First-principles data

Y₂VRu₃ (P6₃/mmc, hexagonal) | r2SCAN | total magnetic moment 0.00 μB per formula unit
TlIn₂GaSe₄ (I222, orthorhombic) | r2SCAN+rVV10 | total magnetic moment 0.00 μB per formula unit
Cs₂Zn₃F₈ (Cmmm, orthorhombic) | r2SCAN | total magnetic moment 0.00 μB per formula unit
Cs₄Mg₃As₂S₂ (P2, monoclinic) | HSE06+D3 | total magnetic moment 0.00 μB per formula unit
Co₂PtNi₄ (Imm2, orthorhombic) | BEEF-vdW (remark: another spin order may be lower) | total magnetic moment 6.30 μB per formula unit
CaCuSF (P4/nmm, tetragonal) | r2SCAN | total magnetic moment 0.00 μB per formula unit
Ni₂HfTiO₆ (R3, rhombohedral) | r2SCAN (remark: another spin order may be lower) | total magnetic moment 4.0 μB per formula unit
MoPt₈ (I4/mmm, tetragonal) | r2SCAN | total magnetic moment 0.00 μB per formula unit
RbSnBr2Cl (Pnma) | HSE06 | total magnetic moment 0.00 μB per formula unit
Zr4AgN2 (Cmcm) | r2SCAN | total magnetic moment 0.00 μB per formula unit
MnRuIrSn (F-43m) | r2SCAN | total magnetic moment 0.00 μB per formula unit
RbNbMo₂Se₆ (P6̄2m, hexagonal) | r2SCAN+rVV10 | total magnetic moment 0.00 μB per formula unit